We ran r2SCAN on Sr$_{2}$ScMg$_{3}$Sn$_{4}$ (P$\bar{4}$m2, #115) and found that its states at the Fermi level is 0.30 per eV per atom.
We ran r2SCAN+rVV10 on Ba$_{2}$YGeTe$_{5}$ (Cmc2$_{1}$, #36) and found that its states at the Fermi level is 0.065 per eV per atom.
We ran r2SCAN on Ti2RhPd (P4/mmm) and found that its states at the Fermi level is 0.81 per eV per atom.
We ran r2SCAN on Ag3GeCl2F6 (C2/m) and found that its states at the Fermi level is 0.30 per eV per atom.
We ran r2SCAN on PrCuSn (P6$_{3}$/mmc, #194) and found that its states at the Fermi level is 0.25 per eV per atom.
When AgZn$_{2}$Al$_{3}$ (Cmc2$_{1}$, #36) is calculated with r2SCAN, the states at the Fermi level is 0.21 per eV per atom.
When Ba$_{3}$Pt$_{2}$Ag$_{2}$Zn$_{4}$ (P$\bar{3}$m1, #164) is calculated with r2SCAN, the states at the Fermi level is 0.33 per eV per atom.
We ran r2SCAN on Pd2Au2Zn (C2/m) and found that its states at the Fermi level is 0.30 per eV per atom.
We ran r2SCAN on Ni$_{5}$Cu$_{2}$Sb (I4/mmm, #139) and found that its states at the Fermi level is 0.63 per eV per atom.
When ordered Ta$_{0.4}$Nb$_{0.6}$ (C2/m, #12) is calculated with r2SCAN, the states at the Fermi level is 1.24 per eV per atom.
We ran r2SCAN on ordered Hf$_{0.5}$Ti$_{0.5}$In (P4/mmm, #123) and found that its states at the Fermi level is 0.60 per eV per atom.
We ran r2SCAN on MgTa$_{2}$Ru$_{3}$ (P4/mmm, #123) and found that its states at the Fermi level is 0.17 per eV per atom.
We ran r2SCAN on BaMg$_{6}$Cd$_{2}$ (P4/mmm, #123) and found that its states at the Fermi level is 0.43 per eV per atom.
When LaNiAuGe2 (I-4m2) is calculated with r2SCAN, the states at the Fermi level is 0.43 per eV per atom.
We ran r2SCAN on Au$_{2}$ZrGa (Fm$\bar{3}$m, #225) and found that its states at the Fermi level is 0.30 per eV per atom.
We ran r2SCAN on BaCa$_{2}$Au$_{3}$ (Cmmm, #65) and found that its states at the Fermi level is 0.62 per eV per atom.
We ran r2SCAN on Sc6Ag5Ga (Cmmm) and found that its states at the Fermi level is 0.66 per eV per atom.
We ran r2SCAN on LaRhIn$_{4}$ (Cmcm, #63) and found that its states at the Fermi level is 0.35 per eV per atom.
We ran r2SCAN on V$_{2}$AlB$_{6}$ (P6/mmm, #191) and found that its states at the Fermi level is 0.24 per eV per atom.
We ran r2SCAN+rVV10 on La$_{8}$GeBi$_{3}$Te$_{4}$ (R$\bar{3}$m, #166) and found that its states at the Fermi level is 0.44 per eV per atom.
We ran r2SCAN on BaMg$_{3}$Pb$_{2}$ (C2/m, #12) and found that its states at the Fermi level is 0.29 per eV per atom.
We ran r2SCAN+rVV10 on In2SnBi3 (P21/m) and found that its states at the Fermi level is 0.48 per eV per atom.
When TaTe$_{3}$ (P2$_{1}$/m, #11) is calculated with r2SCAN+rVV10, the states at the Fermi level is 0.21 per eV per atom.
We ran r2SCAN+rVV10 on BaPdAs (I41md) and found that its states at the Fermi level is 0.54 per eV per atom.
We ran r2SCAN+rVV10 on Y$_{3}$Zr$_{2}$Sb$_{3}$ (P6$_{3}$/mcm, #193) and found that its states at the Fermi level is 0.52 per eV per atom.
When Fe$_{4}$Pd$_{5}$Au (P4/mmm, #123) is calculated with r2SCAN, the states at the Fermi level is 0.65 per eV per atom.
We ran r2SCAN on YZrAg$_{4}$ (P4/mmm, #123) and found that its states at the Fermi level is 0.30 per eV per atom.
When Zr2N (R-3m) is calculated with r2SCAN, the states at the Fermi level is 0.34 per eV per atom.
We ran r2SCAN+rVV10 on Ca4AuBiO (I4mm) and found that its states at the Fermi level is 0.24 per eV per atom.
We ran r2SCAN on MgHf (R-3m) and found that its states at the Fermi level is 0.54 per eV per atom.
We ran r2SCAN on CrCoP$_{2}$ (Pmc2$_{1}$, #26) and found that its states at the Fermi level is 0.37 per eV per atom.
We ran r2SCAN on CaPt$_{2}$Zn$_{3}$ (P6/mmm, #191) and found that its states at the Fermi level is 0.33 per eV per atom.